Within HSE06 hybrid DFT, Se on Zn's site in Zn2SeS (space group R3m) (site 3a at 0 0 0) (remark: further charges may be stable) is found to have an ε(+2/+1) − E_v of 0.29 eV, an E_c − ε(+2/+1) of 2.32 eV, an ε(+1/0) − E_v of 0.63 eV, an E_c − ε(+1/0) of 1.99 eV, an ε(0/-2) − E_v of 1.88 eV and an E_c − ε(0/-2) of 0.74 eV. Experimentally, VCl3 (R-3) has a density of 2.82 g/cm³ (293 K, pyknometry). Within r2SCAN+U+rVV10, VCl3 (space group P-1) is found to have a convex hull distance ΔE_hull of 0.0 meV per atom and a density ρ of 2.83 g/cm3. ordered NaIn0.5Al0.5Sn2 (space group P21) was studied in HSE06 hybrid DFT, where its calculated E_g equals 0.7 eV. Within r2SCAN+rVV10, RbGeP (space group Cm) is found to have a conduction-band density-of-states effective mass of 0.96 m0, an effective density of states in the conduction band at 300 K of 2.4e+19 cm⁻³, a CB1–CB2 separation of 0.45 eV, a hole mass of 4.6 m0, a hole DOS mass m_dh of 7.8 m0 and an effective density of states in the valence band at 300 K of 5.4e+20 cm⁻³. Within HSE06 hybrid DFT, Sr2BiGeS5 (space group Cmc21) is found to have a calculated E_g of 0.0 eV. Within HSE06 hybrid DFT, a Sn–vacancy defect pair (SnIn–VIn) in InP (remark: Sn_In–v_In can rearrange into a lower defect) is found to have a total magnetic moment in charge state -1 of 1 μB and a total magnetic moment in charge state -2 of 0 μB. Within r2SCAN+rVV10, Na3Np2SbTe6 (space group C2/m) is found to have a convex hull distance ΔE_hull of 7 meV per atom, a cohesion energy of 3.65 eV/atom, a density ρ of 6.13 g/cm3 and a heat of formation with spin-orbit effects included of -1.020 eV/atom. Within r2SCAN and r2SCAN+rVV10, InTeBr (space group P21/c) is found to have a static k value of 10. Within HSE06 hybrid DFT, Ba2PdPtAu6 (space group C2/m) is found to have a calculated E_g of 0.0 eV. Within r2SCAN+DMFT at 600 K with a fixed double counting, TcCo2Ga4 (space group P4/mmm) is found to have a relative change in ρ at one-tenth of the assumed scattering rate of 83 %. Within r2SCAN+SOC, hole carriers in RbErO2 (space group R-3m) is found to have a thermopower at 300 K for a doping level of 1e+18 cm⁻³ of 722 μV K⁻¹, a thermopower at 300 K for a doping level of 1e+19 cm⁻³ of 525 μV K⁻¹, a thermopower at 300 K for a doping level of 1e+20 cm⁻³ of 337 μV K⁻¹ and a thermopower at 300 K for a doping level of 1e+21 cm⁻³ of 173 μV K⁻¹. Within r2SCAN+rVV10, ordered K2.5Li0.5Bi (space group P63/mmc) is found to have a CBM effective mass of 0.15 m0. Within HSE06 hybrid DFT, Cl on O's site next to a vacancy of O in α-Al2O3 (space group R-3c) is found to have an ε(+3/+2) − E_v of 3.33 eV, an E_c − ε(+3/+2) of 4.78 eV, an ε(+2/+1) − E_v of 3.55 eV, an E_c − ε(+2/+1) of 4.56 eV, an ε(+1/0) − E_v of 6.64 eV and an E_c − ε(+1/0) of 1.47 eV. Within r2SCAN with HSE06 band edges, interstitial O (O_i) in ZnSe2O5 (space group Pbcn) (host decomposition products as atomic reservoirs) (remark: further charges may be stable) is found to have a defect formation energy ΔH_D,q (q = 0, E_F = E_V) of 2.63 eV, a defect formation energy ΔH_D,q (q = -1, E_F = E_V) of 4.68 eV and a defect formation energy ΔH_D,q (q = -2, E_F = E_V) of 6.75 eV. Li2CaY3S6 (space group C2/m) was studied in PET-OMat-S (machine-learned potential), where its formation enthalpy equals -2.0 eV/atom. AgTaTeO6 (space group P-31c) was studied in r2SCAN meta-GGA, where its frequency of the strongest IR mode equals 457 cm^-1, its intensity of the strongest IR band equals 2967 km/mol, its total infrared absorption intensity equals 7024 km/mol and its highest LO frequency of the IR-active modes equals 696 cm^-1. The (131) surface of Y6AsP2Te3 (space group C2/m) (ending in 3 Y over AsP2Te3) was studied in r2SCAN+rVV10, where its electron work function equals 3.1 eV. LaYGaSi (space group F-43m) was studied in DFT-LDA, where its formation enthalpy equals -0.5 eV/atom. Within HSE06 hybrid DFT, Sr2CN2F2 (space group P-3m1) is found to have a calculated E_g^dir of 4.974 eV. MoTiS2Se2 (space group P-6m2) was studied in rev-vdW-DF2, where its calculated E_g equals 0.0 eV. Within r2SCAN meta-GGA, KMg(SO4)2 (space group P-1) is found to have a hole effective mass along a direction 13° from [10−1] of 1.3 m0, a hole mass 13° off the (010) normal of 10 m0 and a hole effective mass along a direction 16° from [101] of 18 m0. Within r2SCAN+rVV10, Tl2PuI2Br4 (space group Immm) is found to have a separation of the two highest valence bands in the VBM spin channel of 0.02 eV. Hf4CuSi4 on Ge(001) was studied in r2SCAN meta-GGA, where its interfacial energy γ equals 0.91 J/m^2. C12H12Cu3N8 (space group P-1) was studied in r2SCAN+rVV10, where its average Bader charge of Cu equals 0.75 e, its average Bader charge of C equals 0.60 e, its average Bader charge of N equals -1.32 e and its average Bader charge of H equals 0.09 e. changoite (Na2Zn(SO4)2·4H2O) was studied in r2SCAN meta-GGA, where its static k value equals 6. Within r2SCAN meta-GGA, MnFeB (space group Pmma) is found to have a net magnetic moment μ of 1.6 μ_B/atom. Within DFT (PBEsol), ordered Cd0.5Zn0.5Te (space group P-4m2) (+1% axial strain in the [110] direction) is found to have a volume per atom of 31 Å³ per atom. As measured, LuF3 (orthorhombic, Pnma) has a formation enthalpy of -1701 kJ/mol. Within r2SCAN meta-GGA, LuF3 (space group P-3m1) is found to have a formation enthalpy of -4.3 eV/atom. Zn4InAs3 (space group R-3m) was studied in r2SCAN meta-GGA, where its N(E_F) equals 0.11 per eV per atom. ordered AgSn0.5Ge0.5Te2 (space group Fmm2) was studied in r2SCAN+rVV10, where its formation enthalpy equals -0.1 eV/atom. Within DFT-LDA, BaMgGe (space group P4/nmm) is found to have a calculated E_g of 0.0 eV. Within r2SCAN+rVV10 and r2SCAN, C4H6O7Sr (space group P21) is found to have a Fröhlich coupling constant α for electrons of 10.4, a hole Fröhlich parameter α_h of 8.56 and an average longitudinal optical (LO) phonon energy of 47 meV.